Calculated properties

| Compound | Symmetry | Case | Theory | Result |
|---|---|---|---|---|
| Sr2Cu2In | C2/c | - | r²SCAN | energy above hull 54 meV/atom; cohesive energy 2.97 eV/atom; states at Fermi level 0.67 per eV per atom; unenhanced Sommerfeld coefficient 7.85 mJ/(mol K²); density 5.45 g/cm³ |
| La$_{2}$Ni$_{3}$Zn$_{2}$ | No. 12 | - | r²SCAN | energy above hull 73 meV/atom; cohesive energy 3.83 eV/atom; states at Fermi level 0.59 per eV per atom; unenhanced Sommerfeld coefficient 9.80 mJ/(mol K²); density 7.61 g/cm³ |
| Cr$_{2}$CoGe | No. 216 | (110) face, slab thickness = 4.0 Å | PBEsol+DMFT | electronic heat capacity coefficient γ 33.852 mJ/(mol K²) |
| CaCu$_{2}$ZnSi | No. 44 | - | r²SCAN | energy above hull 71 meV/atom; cohesive energy 3.46 eV/atom; states at Fermi level 0.37 per eV per atom; unenhanced Sommerfeld coefficient 4.40 mJ/(mol K²); density 5.16 g/cm³ |
| Ce$_{2}$RhN$_{3}$ | No. 71 | - | r²SCAN | energy above hull 0.0 meV/atom; cohesive energy 5.94 eV/atom; states at Fermi level 0.47 per eV per atom; unenhanced Sommerfeld coefficient 6.66 mJ/(mol K²); density 8.49 g/cm³ |
| SrZrAs$_{2}$ | No. 166 | - | r²SCAN+rVV10 | energy above hull 0.0 meV/atom; cohesive energy 4.90 eV/atom; states at Fermi level 0.11 per eV per atom; unenhanced Sommerfeld coefficient 1.08 mJ/(mol K²); density 5.52 g/cm³ |
| CoSbO$_{2}$(PO$_{4}$) | No. 2 | - | PET-OMat, harmonic, on a structure that the potential relaxed and DFT didn't | ratio of the lowest phonon gap's upper edge to its lower (1 if there is no gap) by a learned potential 1.14; zero-point energy by a learned potential 79.3 meV per atom; vibrational entropy at 298 K by a learned potential 161.1 J/(mol K) |
| KU2Se6 | Immm | - | r²SCAN+rVV10 | energy above hull 0.0 meV/atom; cohesive energy 4.60 eV/atom; states at Fermi level 0.12 per eV per atom; unenhanced Sommerfeld coefficient 2.43 mJ/(mol K²); density 6.73 g/cm³; formation energy with spin-orbit coupling -1.365 eV/atom |
| Y2CuZn | Fm-3m | - | r²SCAN | energy above hull 23 meV/atom; cohesive energy 3.69 eV/atom; states at Fermi level 0.72 per eV per atom; unenhanced Sommerfeld coefficient 6.80 mJ/(mol K²); density 5.86 g/cm³ |
| Tl2CdIn3F12 | R-3m | - | r²SCAN | energy above hull 91 meV/atom; cohesive energy 3.73 eV/atom; states at Fermi level 0.23 per eV per atom; unenhanced Sommerfeld coefficient 9.7 mJ/(mol K²); density 5.08 g/cm³; formation energy with spin-orbit coupling -2.427 eV/atom |
| MgNiB$_{4}$ | No. 55 | - | r²SCAN | energy above hull 61 meV/atom; cohesive energy 5.37 eV/atom; states at Fermi level 0.30 per eV per atom; unenhanced Sommerfeld coefficient 4.32 mJ/(mol K²); density 4.06 g/cm³ |
| Pt$_{2}$NiSi$_{4}$ | No. 166 | - | PBEsol+DMFT | electronic heat capacity coefficient γ 5.810 mJ/(mol K²) |